Calculated properties

| compound | functional | remark | result |
|---|---|---|---|
| Mo(110) on MgTiO3(10−14) (ilmenite structure) | r2SCAN+rVV10 with HSE06 band edges | - | ΦBn 0.90 eV |
| Ir4Si5(001)/Ge(111) contact | r2SCAN+rVV10 with HSE06 band edges | this method failed a lab check: a barrier's change between two metals on one substrate | ΦBn 0.83 eV; ΦBp -0.16 eV |